formula  space group  functional  result
rhombohedral Pd2TiZrSi2  R3m, rhombohedral  PET-OMat-S (machine-learned potential)  cell volume (hexagonal axes) 321.9 Å³; number of formula units Z 3
rhodochrosite (MnCO3)  R-3c, rhombohedral  optB88-vdW  cell volume (hexagonal axes) 307.5 Å³; number of atoms in the cell 30; volume per atom 10.25 Å³